Simulation summary

| Formula | Space group | Method | Result |
|---|---|---|---|
| Sr2Cr2O7 | P-1 | r2SCAN+U | DOS effective mass md* of the conduction band 8.2 m0; effective density of states in the conduction band at 300 K 5.9e+20 cm⁻³; energy of the next same-spin conduction band above the lowest conduction band 0.00 eV; separation between the spin-up and spin-down conduction band minima 0.83 eV; mh* 14 m0; DOS effective mass m*_DOS (holes) 6.9 m0 |
| AgSnSeF | P4/nmm | DFT (r2SCAN) | DOS effective mass md* of the conduction band 0.81 m0; effective density of states in the conduction band at 300 K 1.8e+19 cm⁻³; gap to the next-higher conduction band 0.64 eV; mh* 0.57 m0; DOS effective mass m*_DOS (holes) 4.6 m0; effective density of states for holes at T = 300 K 2.5e+20 cm⁻³ |
| Li2BaHfS4 | I-42m | DFT (r2SCAN) | DOS effective mass md* of the conduction band 2.2 m0; effective density of states in the conduction band at 300 K 7.9e+19 cm⁻³; gap to the next-higher conduction band 0.31 eV; mh* 1.2 m0; DOS effective mass m*_DOS (holes) 1.1 m0; effective density of states for holes at T = 300 K 3e+19 cm⁻³ |
| IrSe2 | Pnma | DFT (r2SCAN) | DOS effective mass md* of the conduction band 1.6 m0; effective density of states in the conduction band at 300 K 5.3e+19 cm⁻³; gap to the next-higher conduction band 0.00 eV; mh* 1.3 m0; DOS effective mass m*_DOS (holes) 2.9 m0; effective density of states for holes at T = 300 K 1.2e+20 cm⁻³ |
| Lu3BiSn4O14 | R-3m | DFT (r2SCAN) | DOS effective mass md* of the conduction band 0.50 m0; effective density of states in the conduction band at 300 K 8.8e+18 cm⁻³; gap to the next-higher conduction band 1.63 eV; mh* 2.4 m0; DOS effective mass m*_DOS (holes) 7.6 m0; effective density of states for holes at T = 300 K 5.2e+20 cm⁻³ |
| CdMnGa4S8 | P-4 | DFT (r2SCAN) | DOS effective mass md* of the conduction band 0.42 m0; effective density of states in the conduction band at 300 K 6.9e+18 cm⁻³; energy of the next same-spin conduction band above the lowest conduction band 0.32 eV; mh* 6.8 m0; DOS effective mass m*_DOS (holes) 8.2 m0; effective density of states for holes at T = 300 K 5.9e+20 cm⁻³ |
| alpha-sodium alanate | - | DFT (r2SCAN) | DOS effective mass md* of the conduction band 0.94 m0; effective density of states in the conduction band at 300 K 2.3e+19 cm⁻³; gap to the next-higher conduction band 0.11 eV; mh* 3.1 m0; DOS effective mass m*_DOS (holes) 9.0 m0; effective density of states for holes at T = 300 K 6.8e+20 cm⁻³ |
| Er5Ru2O12 | C2/m | DFT (r2SCAN) | DOS effective mass md* of the conduction band 7.1 m0; effective density of states in the conduction band at 300 K 4.7e+20 cm⁻³; energy of the next same-spin conduction band above the lowest conduction band 0.05 eV; mh* 11 m0; DOS effective mass m*_DOS (holes) 9.9 m0; effective density of states for holes at T = 300 K 7.8e+20 cm⁻³ |
| Rb2NbI2Cl4 | Fmmm | r2SCAN+rVV10 | DOS effective mass md* of the conduction band 2.3 m0; effective density of states in the conduction band at 300 K 9e+19 cm⁻³; energy of the next same-spin conduction band above the lowest conduction band 0.27 eV; mh* 14 m0; DOS effective mass m*_DOS (holes) 11 m0; effective density of states for holes at T = 300 K 9.1e+20 cm⁻³ |
| Y3CuSiSe7 | P63 | DFT (r2SCAN) | DOS effective mass md* of the conduction band 1.2 m0; effective density of states in the conduction band at 300 K 3.1e+19 cm⁻³; gap to the next-higher conduction band 0.41 eV; mh* 1.1 m0; DOS effective mass m*_DOS (holes) 1.9 m0; effective density of states for holes at T = 300 K 6.7e+19 cm⁻³ |
| Tl2NpBr2Cl4 | C2/m | r2SCAN+rVV10 | DOS effective mass md* of the conduction band 11 m0; effective density of states in the conduction band at 300 K 8.8e+20 cm⁻³; energy of the next same-spin conduction band above the lowest conduction band 0.01 eV; mh* 10 m0; DOS effective mass m*_DOS (holes) 7.0 m0; effective density of states for holes at T = 300 K 4.7e+20 cm⁻³ |
| SrNi3Ti4O12 | Im-3 | r2SCAN+U | DOS effective mass md* of the conduction band 1.0 m0; effective density of states in the conduction band at 300 K 2.5e+19 cm⁻³; energy of the next same-spin conduction band above the lowest conduction band 0.00 eV; separation between the spin-up and spin-down conduction band minima 0.01 eV; mh* 1.4 m0; DOS effective mass m*_DOS (holes) 1.7 m0 |
| MgGaF5 | Immm | DFT (r2SCAN) | DOS effective mass md* of the conduction band 0.52 m0; effective density of states in the conduction band at 300 K 9.5e+18 cm⁻³; gap to the next-higher conduction band 4.44 eV; mh* 3.5 m0; DOS effective mass m*_DOS (holes) 3.9 m0; effective density of states for holes at T = 300 K 1.9e+20 cm⁻³ |
| Li2BaP2O7 | C2/c | DFT (r2SCAN) | DOS effective mass md* of the conduction band 0.53 m0; effective density of states in the conduction band at 300 K 9.7e+18 cm⁻³; gap to the next-higher conduction band 0.48 eV; mh* 7.4 m0; DOS effective mass m*_DOS (holes) 9.8 m0; effective density of states for holes at T = 300 K 7.7e+20 cm⁻³ |
| BaZnO2 | P3121 | DFT (r2SCAN) | DOS effective mass md* of the conduction band 0.40 m0; effective density of states in the conduction band at 300 K 6.3e+18 cm⁻³; gap to the next-higher conduction band 1.45 eV; mh* 4.0 m0; DOS effective mass m*_DOS (holes) 4.7 m0; effective density of states for holes at T = 300 K 2.6e+20 cm⁻³ |
| Ba4AsPCl2 | P2/m | r2SCAN+rVV10 | DOS effective mass md* of the conduction band 1.1 m0; effective density of states in the conduction band at 300 K 2.9e+19 cm⁻³; gap to the next-higher conduction band 0.00 eV; mh* 2.9 m0; DOS effective mass m*_DOS (holes) 5.6 m0; effective density of states for holes at T = 300 K 3.3e+20 cm⁻³ |
| Li2BaGeTe3S | Cm | r2SCAN+rVV10 | DOS effective mass md* of the conduction band 0.35 m0; effective density of states in the conduction band at 300 K 5.2e+18 cm⁻³; gap to the next-higher conduction band 2.53 eV; mh* 0.70 m0; DOS effective mass m*_DOS (holes) 0.76 m0; effective density of states for holes at T = 300 K 1.7e+19 cm⁻³ |
| CuIrF6 | C2/c | DFT (r2SCAN) | DOS effective mass md* of the conduction band 4.9 m0; effective density of states in the conduction band at 300 K 2.7e+20 cm⁻³; energy of the next same-spin conduction band above the lowest conduction band 0.10 eV; separation between the spin-up and spin-down conduction band minima 2.39 eV; mh* 8.9 m0; DOS effective mass m*_DOS (holes) 13 m0 |
| K5IrO6 | C2/m | DFT (r2SCAN) | DOS effective mass md* of the conduction band 16 m0; effective density of states in the conduction band at 300 K 1.5e+21 cm⁻³; energy of the next same-spin conduction band above the lowest conduction band 0.35 eV; mh* 22 m0; DOS effective mass m*_DOS (holes) 23 m0; effective density of states for holes at T = 300 K 2.7e+21 cm⁻³ |
| CaMn2O4 | I41/a | r2SCAN+U | DOS effective mass md* of the conduction band 4.0 m0; effective density of states in the conduction band at 300 K 2e+20 cm⁻³; energy of the next same-spin conduction band above the lowest conduction band 0.00 eV; separation between the spin-up and spin-down conduction band minima 0.78 eV; mh* 2.5 m0; DOS effective mass m*_DOS (holes) 2.3 m0 |
| KLiCoCl4 | P21/m | r2SCAN+U+rVV10 | DOS effective mass md* of the conduction band 15 m0; effective density of states in the conduction band at 300 K 1.5e+21 cm⁻³; energy of the next same-spin conduction band above the lowest conduction band 0.12 eV; mh* 2.7 m0; DOS effective mass m*_DOS (holes) 4.0 m0; effective density of states for holes at T = 300 K 2e+20 cm⁻³ |
| C16H12BrN3S | P-1 | r2SCAN+rVV10 | DOS effective mass md* of the conduction band 5.4 m0; effective density of states in the conduction band at 300 K 3.1e+20 cm⁻³; gap to the next-higher conduction band 0.10 eV; mh* 4.3 m0; DOS effective mass m*_DOS (holes) 3.8 m0; effective density of states for holes at T = 300 K 1.8e+20 cm⁻³ |
| Li3Tm3ZrS8 | R-3m | DFT (r2SCAN) | DOS effective mass md* of the conduction band 0.72 m0; effective density of states in the conduction band at 300 K 1.5e+19 cm⁻³; gap to the next-higher conduction band 0.06 eV; mh* 1.0 m0; DOS effective mass m*_DOS (holes) 3.2 m0; effective density of states for holes at T = 300 K 1.4e+20 cm⁻³ |
| Lu2Mo3O12 | Pbcn | DFT (r2SCAN) | DOS effective mass md* of the conduction band 3.5 m0; effective density of states in the conduction band at 300 K 1.6e+20 cm⁻³; gap to the next-higher conduction band 0.00 eV; mh* 47 m0; DOS effective mass m*_DOS (holes) 20 m0; effective density of states for holes at T = 300 K 2.2e+21 cm⁻³ |